First-principles data

compound  symmetry  functional  remark  net moment per formula unit [μB]
CrY2O6  I-42m  r2SCAN  -  0.00
RuTiSr2O6  P4/mmm  PBEsol  doubtful; other calculations of this phase find no net moment  0.68
Cr2SbPSe6  Pmn21  PBE  -  6.0
CrTi4C4  I4/m  HSE06  other calculations of this phase find no net moment  3.07
alpha-titanium monoxide  C2/m  r2SCAN  the magnetic order is undecided  0.00
Ca2N3  R-3m  PBE  -  0.64
yttrium sulfide  Pnma  r²SCAN+rVV10  -  0.00
Ta2LaGe2  I4/mmm  r²SCAN+rVV10  -  0.00
Sr2NiWO6  I4/m  r²SCANh  -  0.00
CrHo2O6  P2_1/m  r2SCAN  4f moments left out  0.00
phosphorus tetroxide  C2/c  HSE06+D3  -  0.00
CuBi2F12  P-1  r²SCAN+rVV10  -  1.00
Nb5Te4  I4/m  r2SCAN  -  0.00
MgRuO4  P21/c  r2SCAN  -  0.00
K2Ge4O7  P-3  r2SCAN  -  0.00
Nb2RuIr3  Cmmm  r2SCAN  -  0.00
Bi2Ir3Ta3  Amm2  r²SCAN+rVV10  -  0.00
Mn2GeCl6  C2/m  HISS  other calculations of this phase find no net moment  10.00
TiPbLiH6  I-4m2  PBE  another spin order may be lower  0.60
NiLa2O4  I4/mmm  PBEsol  -  0.00
NaK2Cl3  P-3m1  r²SCAN+rVV10  -  0.00
BaSrI3  Cm  r²SCAN+rVV10  -  0.00
Cr2OCl2  Fddd  r²SCAN+U  -  0.00
Be3Al4O9  Cm  r2SCAN  -  0.00